Simulation summary

FeNi2PdPt4 [Pm, No. 6] was studied in AM05 (remark: another spin order may be lower), where its magnetic moment per formula unit equals 5.99 μB. Cr8HgO32Pb7 [P1, No. 1] was studied in r2SCAN meta-GGA, where its magnetic moment per formula unit equals 0.00 μB.